| Crystal | Space group | System | Theory | Result |
|---|---|---|---|---|
| Ca2SrO3 | P-3m1, No. 164 | - | r²SCAN | strongest IR peak position 255 cm^-1; maximum IR mode intensity 2673 km/mol; ΣI_IR 4052 km/mol; highest polar LO phonon frequency 536 cm^-1 |
| Fe2Li2SiO6 | C222, No. 21 | - | r2SCAN+U | E_above_hull 96 meV per atom; ρ_calc 2.74 g/cm3 |
| Sb2S2Te | R3m, No. 160 | 2D form, 1-layer slab | PBEsol+D3(BJ)-ATM | calculated electronic band gap 0.9 eV |
| Ga2ZnGeO6 | P-6m2, No. 187 | - | r²SCAN | density of electronic states g(E) within roughly 0.2 eV on either side of the Fermi level 0.063 states/eV per atom |
| Al3Cu3Zr2Sc(010) surface | Amm2, No. 38 | terminated by half a plane of ScCuAl, with Al beneath | r²SCAN | WF 3.9 eV |
| cubic double perovskite ReCrSr2O6 | - | - | HSE | calculated band gap in one spin channel 3.82 eV |
| AuS2Cl2 | P-1 | - | r2SCAN+rVV10 shifted to the HSE06 gap | principal refractive index at 589 nm (axis inclined 37° to c) 2.32; index of refraction at 55° to the a-axis for a wavelength of 589 nm 2.01; index of refraction at 45° to the a-axis for a wavelength of 589 nm 2.75 |
| BiRuNaSbO6 | R3, No. 146 | ε_biax = +1.2% in the (0001) plane | GGA-PBEsol | total magnetic moment per atom 0.1 Bohr magnetons per atom |
| V2CrO6 | P4_2/mnm, No. 136 | - | r2SCAN+U | modulus of rigidity 107 GPa; Young's modulus (Y) 277 GPa; ν 0.29; ρ_calc 4.72 g/cm3; bulk modulus of elasticity 214 GPa; universal anisotropy index A^U 2.5 |
| CdCa2P2 | Cmc2_1, No. 36 | - | r2SCAN+SOC | intrinsic conductivity normalised by the relaxation time τ at 900 K 0.00029 ×10¹⁸ per Ω m s |
| antifluorite Mg2Sn | Fm-3m | holes | HSE06+SOC | S at carrier concentration 1e+18 cm⁻³ and T = 600 K -40 uV/K; S at carrier concentration 1e+19 cm⁻³ and T = 600 K 3 uV/K; S at carrier concentration 1e+20 cm⁻³ and T = 600 K 136 uV/K; S at carrier concentration 1e+21 cm⁻³ and T = 600 K 59 uV/K |
| Sn2CdO3 | Pmn21 | - | r2SCAN+D3(BJ) | hole effective mass m_h* harmonically averaged over directions 0.440 m_e |